{"formula": "VTi7C4", "sg": "R3m, no. 160", "xc": "MACE-MPA-0 (machine-learned potential)", "lowest optical phonon at the zone centre (negative if imaginary) [cm⁻¹]": 190.1}
{"formula": "Ir2NiTa", "sg": "I-4m2, no. 119", "xc": "DFT (PBEsol)", "lowest optical phonon at the zone centre (negative if imaginary) [cm⁻¹]": 100.1}
{"formula": "Ti4HfS4Se6", "sg": "P3m1, no. 156", "case": "-3.6% uniaxial strain along [1-100]", "xc": "rVV10", "lowest optical phonon at the zone centre (negative if imaginary) [cm⁻¹]": 14.65}
{"formula": "D022 Pd3Ta", "case": "+3.6% uniaxial strain along [100], other dimensions held", "xc": "EAM (force field)", "lowest optical phonon at the zone centre (negative if imaginary) [cm⁻¹]": 87.52}